Within r²SCAN+U, Ba2UO4 (space group Pbam, no. 55) is found to have an electron effective mass along the c axis of 0.43 mₑ, an effective electron mass in the b direction of 1.0 mₑ and an electron mass parallel to the a-axis of 1.1 mₑ.
Cs3WF8 (space group I-42m, no. 121) was studied in r²SCAN+U, where its in-plane (ab) electron effective mass equals 4.0 mₑ and its electron effective mass along the c axis equals 2.8 mₑ.
NaSm(SeO3)(SeO4) (space group P21/c) was studied in DFT (r2SCAN), where its electron effective mass at 16° from the c axis equals 1.2 mₑ, its effective electron mass in the b direction equals 2.5 mₑ and its m_n* at 16° to the bc-plane normal equals 4.6 mₑ.
Within r²SCAN+U, Cs2NiPd3F12 (space group C2/m, no. 12) is found to have an electron effective mass m_e* at 4° from a of 4.4 mₑ, an electron effective mass m_e* at 4° from the (001) normal of 19 mₑ and an effective electron mass in the b direction of 47 mₑ.
RbSbSiS4 (space group P21/m, no. 11) was studied in r²SCAN+rVV10, where its electron mass parallel to the a-axis equals 0.32 mₑ, its effective electron mass in the b direction equals 0.64 mₑ and its effective electron mass along c* equals 4.2 mₑ.
ZrS2 (space group R-3m, no. 166) was studied in r²SCAN+rVV10, where its in-plane (ab) electron effective mass equals 0.46 mₑ and its electron effective mass along the c axis equals 0.78 mₑ.
Within DFT (r2SCAN), BaLa2TeO7 (space group P21/c, no. 14) is found to have an effective electron mass in the b direction of 0.70 mₑ, an electron effective mass m_e* at 6° from the (001) normal of 0.78 mₑ and an electron effective mass m_e* at 6° from a of 1.4 mₑ.
Within r²SCAN+rVV10, KYMnS3 (space group Cmcm) is found to have an electron mass parallel to the a-axis of 2.1 mₑ, an electron effective mass along the c axis of 2.2 mₑ and an effective electron mass in the b direction of 18 mₑ.
Y2ZrO5 (space group Pnma, no. 62) was studied in DFT (r2SCAN), where its effective electron mass in the b direction equals 0.64 mₑ, its electron mass parallel to the a-axis equals 0.85 mₑ and its electron effective mass along the c axis equals 0.97 mₑ.
C12H18N8O6 (space group P-1, no. 2) was studied in r²SCAN+rVV10, where its electron effective mass m_e* at 4° from a equals 3.2 mₑ, its m_e* (11° from [111]) equals 23 mₑ and its m_e* (20° from [01−1]) equals 33 mₑ.
MgScAlO4 (space group Imma, no. 74) was studied in DFT (r2SCAN), where its effective electron mass in the b direction equals 0.72 mₑ, its electron mass parallel to the a-axis equals 0.99 mₑ and its electron effective mass along the c axis equals 2.2 mₑ.
Within DFT (r2SCAN), K2F13 (space group P-1, no. 2) is found to have an electron effective mass m_e* at 14° from a of 22 mₑ and an effective mass of electrons (16° from the normal to the a–c plane) of 45 mₑ.